Computed values

| formula | space group | functional | result | experiment |
|---|---|---|---|---|
| Ba<sub>5</sub>Bi<sub>4</sub>Sr | C2/m | r2SCAN+rVV10 | modulus of rigidity 11.2 GPa; Young's modulus of elasticity 29.3 GPa; Poisson ratio (ν) 0.31; density 5.90 g/cm³; K 24.7 GPa; universal anisotropy factor A<sub>U</sub> 0.84 | - |
| Ag<sub>4</sub>Ge<sub>2</sub>HgS<sub>7</sub> | Cc | r2SCAN+rVV10 | modulus of rigidity 13 GPa; Young's modulus of elasticity 37 GPa | - |
| CoP<sub>2</sub>Ru | P6<sub>3</sub>/mmc | r²SCAN | modulus of rigidity 92 GPa; Young's modulus of elasticity 241 GPa | - |
| AlIn<sub>7</sub>Sb<sub>8</sub> | F-43m | r2SCAN+rVV10 | modulus of rigidity 23.4 GPa; Young's modulus of elasticity 60.3 GPa; Poisson ratio (ν) 0.29; density 5.52 g/cm³; K 47.3 GPa; universal anisotropy factor A<sub>U</sub> 0.58 | - |
| GaO<sub>6</sub>Y<sub>3</sub> | Cmc2<sub>1</sub> | r²SCAN | modulus of rigidity 68.2 GPa; Young's modulus of elasticity 178 GPa; Poisson ratio (ν) 0.30; density 5.42 g/cm³; K 149 GPa; universal anisotropy factor A<sub>U</sub> 0.41 | - |
| C22H18O6 | C2 | r2SCAN+rVV10 | modulus of rigidity 6.0 GPa; Young's modulus of elasticity 15.9 GPa; Poisson ratio (ν) 0.33; density 1.53 g/cm³; K 14.9 GPa; universal anisotropy factor A<sub>U</sub> 4.2 | - |
| AlBeCo<sub>2</sub> | Fm-3m | r²SCAN | modulus of rigidity 132 GPa; Young's modulus of elasticity 325 GPa | - |
| Sc3O | P6322 | PBEsol | modulus of rigidity 52 GPa; Young's modulus of elasticity 131 GPa | - |
| Bi2O3 | C2/c | r2SCAN+rVV10 | modulus of rigidity 24 GPa; Young's modulus of elasticity 58 GPa | Bi2O3 (β (tetragonal)): Young's modulus 90 GPa (490 nm film on fused quartz, (021) oriented, nanoindentation) |
| Ge<sub>2</sub>HfTa<sub>2</sub>Zr | I4mm | r²SCAN | modulus of rigidity 75.1 GPa; Young's modulus of elasticity 195 GPa; Poisson ratio (ν) 0.30; density 11.7 g/cm³; K 164 GPa; universal anisotropy factor A<sub>U</sub> 3.0 | - |
| AlPt<sub>6</sub>Zn | P4/mmm | r²SCAN | modulus of rigidity 88.2 GPa; Young's modulus of elasticity 236 GPa; Poisson ratio (ν) 0.34; density 17.8 g/cm³; K 242 GPa; universal anisotropy factor A<sub>U</sub> 0.46 | - |
| N<sub>8</sub>Ti<sub>3</sub>Tm<sub>5</sub> | R-3m | r²SCAN | modulus of rigidity 165 GPa; Young's modulus of elasticity 395 GPa | - |
| Al<sub>3</sub>Ni<sub>12</sub>Sb | P4/mmm | r²SCAN | modulus of rigidity 102 GPa; Young's modulus of elasticity 261 GPa; Poisson ratio (ν) 0.28; density 8.28 g/cm³; K 198 GPa; universal anisotropy factor A<sub>U</sub> 0.61 | - |
| Nb<sub>2</sub>Ni<sub>3</sub>Se<sub>8</sub> | Pbam | r²SCAN | modulus of rigidity 25 GPa; Young's modulus of elasticity 59 GPa | - |
| Ag<sub>3</sub>F<sub>2</sub>S | Immm | r²SCAN | modulus of rigidity 8.7 GPa; Young's modulus of elasticity 25.2 GPa; Poisson ratio (ν) 0.45; density 6.85 g/cm³; K 75.7 GPa; universal anisotropy factor A<sub>U</sub> 2.6 | - |
| IrO3 | R-3c | r²SCAN | modulus of rigidity 102 GPa; Young's modulus of elasticity 244 GPa | - |